Computed values

- Bi4Se3S3 (Pmc21): r2SCAN+rVV10 unit-cell volume (20 atoms) 531.8 Å³
- Y₂S₂Te (Immm): r2SCAN unit-cell volume (Z = 2) 303.0 Å³
- Nb₁₀CrRe (I4/mmm): r2SCAN+rVV10 unit-cell volume 408.5 Å³, number of formula units Z 2
- SnGe3Si2N8 (Pm): PBE unit-cell volume 176.8 Å³, number of formula units Z 1
- CaBiS₂F (P4/nmm): PET-MAD-S 1.6+D3(BJ) (machine-learned potential) unit-cell volume 211.7 Å³, number of atoms in the cell 10
- Ni₇Pd₃ (C2/m): r2SCAN unit-cell volume (Z = 2) 240.0 Å³
- Ta6W5Nb (Immm): MACE-MPA-0 (machine-learned potential) unit-cell volume 415.0 Å³, number of formula units Z 2
- In₅ZrO₆(OH)₆ (P1): r2SCAN unit-cell volume 247.2 Å³, number of atoms in the cell 24
- LiRbKAs (F-43m): WC unit-cell volume (16 atoms) 507.8 Å³
- MoMnAs (P-43m): SG4 unit-cell volume (Z = 4) 180.9 Å³, volume per atom 15.07 Å³
- LiBa4Ga5Se12 (P-421c): optB88-vdW unit-cell volume 1239 Å³, number of atoms in the cell 44
- BaIn₂Te₂S₂ (Cccm): r2SCAN unit-cell volume (28 atoms) 960.1 Å³
- Al4GeO8 (C2/m): HSE06 unit-cell volume (Z = 2) 256.4 Å³, volume per atom 9.860 Å³
- In₂Ga₁₃RhO₂₄ (P1): r2SCANh unit-cell volume 429.2 Å³, number of formula units Z 1
- SrPdO₂ (Cmcm): r2SCAN unit-cell volume 242.9 Å³, number of formula units Z 4
- SnC (Fm-3m): PBE unit-cell volume 115.4 Å³, number of formula units Z 4